DFT results

formula, symmetry, method, result
SrPb3Zr4Se12, Pm, r2SCAN, unit-cell volume (Z = 1) 547.7 Å³
Ge2Sn2SeTe3, C2/m, PBEsol, unit-cell volume 436.3 Å³; number of atoms in the cell 16